DFT results

Calculations on PbNbS<sub>2</sub> (P6<sub>3</sub>/mmc) with r2SCAN yield a resistivity times mean free path along worst axis of 53.5 ×10⁻¹⁶ Ω m².
Calculations on ZrTa<sub>8</sub>Nb<sub>2</sub> (C2/m) with r2SCAN yield a field gradient Vzz (Zr) of 5.06 ×10²¹ V/m², a field gradient's asymmetry (Zr) of 0.09, a quadrupole coupling size (Zr) of 21.5 MHz, a highest NQR line (Zr) of 6.45 MHz, a field gradient Vzz (Nb) of 1.04 ×10²¹ V/m² and a field gradient's asymmetry (Nb) of 0.19.
With HSE06, we obtain for C4H8N3O3P (P21) a calculated least direct gap of 3.49 eV and a calculated band gap with spin-orbit coupling of 3.49 eV.
Calculations on ScPTe (Pmmn) with r2SCAN+rVV10 yield a field gradient Vzz (Sc) of 0.55 ×10²¹ V/m², a field gradient's asymmetry (Sc) of 0.75, a quadrupole coupling size (Sc) of 2.90 MHz, a highest NQR line (Sc) of 0.585 MHz, a field gradient Vzz (P) of -12.6 ×10²¹ V/m² and a field gradient's asymmetry (P) of 0.14.
With AM05, we obtain for RbLiPtF<sub>6</sub> (P312) a volume of 17.0 Å³/atom.
With a device simulation on DFT inputs, we obtain for Ag2TeO3 (P21/c) (wavelength: 355, thickness: 2000, diameter: 50, bias: 3, gap: HSE06, bands: semilocal, electron mobility: 40) (remark: with an input set by hand) a mobility of electrons in the photodiode of 40.0 cm²/(V s).
Calculations on 1T-SiTe<sub>2</sub> (P-3m1) (under uniaxial strain of +2% in the [11-20] direction) with BEEF-vdW yield a volume of 29.5 Å³/atom.
With r2SCAN+rVV10 shifted to the HSE06 gap, we obtain for C<sub>13</sub>H<sub>20</sub>Cl<sub>2</sub>N<sub>2</sub>Ru (Cc) an onset of direct absorption at 1 per μm of 4.66 eV, a calculated onset above band gap of 0.67 eV, an onset of direct absorption at 10 per μm of 5.56 eV, a direct absorption at 589 nm of 0.00 per μm and an efficiency of an ideal solar cell 0.5 μm thick by direct absorption of 0.0 %.